DFT results

At the PBEsol level, ZrTa2N3 [P-6m2, No. 187] shows a unit cell volume of 133.0 Å³, a number of formula units Z of 2 and a volume per atom of 11.08 Å³.
According to PBEsol, GaScO3 [R-3c, No. 167] has a unit cell volume (hexagonal axes, 30 atoms) of 308.0 Å³.
At the r2SCAN level, La3ThO4F5 [P-43m] shows a unit cell volume (Z = 1) of 189.8 Å³.
At the CHGNet 0.3.0 (machine-learned potential) level, corundum-type In2O3 shows a unit cell volume (hexagonal axes, 30 atoms) of 397.7 Å³.
According to r2SCAN, Al2FeB2 [P4/mbm, No. 127] has a unit cell volume of 95.00 Å³ and a number of formula units Z of 2.
According to r²SCAN+rVV10, Mo2SmTlO8 [Pbcn, No. 60] has a unit cell volume (48 atoms) of 759.8 Å³ and a volume per atom of 15.83 Å³.
According to PBEsol, NbNiCu2 [Pmmn] has a unit cell volume (8 atoms) of 100.9 Å³.
At the r2SCAN level, Mn4ZrYGe4 [P4/mmm, No. 123] shows a unit cell volume of 172.6 Å³ and a number of atoms in the cell of 10.
At the PET-OMat-S (machine-learned potential) level, OsMgSr2O6 [Fm-3m, No. 225] shows a unit cell volume of 506.2 Å³ and a number of formula units Z of 4.
At the r2SCAN level, orthorhombic NiGe shows a unit cell volume of 106.3 Å³ and a number of atoms in the cell of 8.
At the LDA level, antiperovskite Mg3NBi shows a unit cell volume of 81.76 Å³ and a number of atoms in the cell of 5.
According to GFN1-xTB (tight binding), AlGaP2 [P3m1, No. 156] has a unit cell volume of 87.72 Å³ and a number of formula units Z of 1.
At the r2SCAN level, AlCuSSe [Cc, No. 9] shows a unit cell volume (16 atoms) of 318.5 Å³.
According to PBE, CrCo2Ge [Fm-3m, No. 225] has a unit cell volume of 188.8 Å³ and a number of formula units Z of 4.
According to PBE+U, Fe4CaSrO8 [Imm2, No. 44] has a unit cell volume of 401.2 Å³ and a number of formula units Z of 2.
At the PBEsol level, SnCu2 [P63/mmc, No. 194] shows a unit cell volume (6 atoms) of 92.39 Å³.
According to PET-OMat-S (machine-learned potential), In3P2As [I-4m2, No. 119] has a unit cell volume of 329.8 Å³ and a number of atoms in the cell of 12.
At the PBEsol+D3 level, AuRbTeSe2 [C2/c, No. 15] shows a unit cell volume of 563.5 Å³ and a number of formula units Z of 4.
According to AM05, YCsTe2 [P-3m1, No. 164] has a unit cell volume (4 atoms) of 156.0 Å³.
According to r2SCAN, CuPdCaAs2 [I-4m2, No. 119] has a unit cell volume (10 atoms) of 182.7 Å³.
At the PBEsol level, CoZnS2 [P-4m2, No. 115] shows a unit cell volume of 70.04 Å³ and a number of formula units Z of 1.
According to PBEsol, Au has a unit cell volume of 69.17 Å³ and a number of atoms in the cell of 4.
At the r²SCAN+rVV10 level, Y2SbAs [P63/mmc] shows a unit cell volume of 217.8 Å³, a number of formula units Z of 2 and a volume per atom of 27.22 Å³.
At the r²SCAN+rVV10 level, ReSTe [R3m, No. 160] shows a unit cell volume (hexagonal axes, 9 atoms) of 187.5 Å³ and a volume per atom of 20.83 Å³.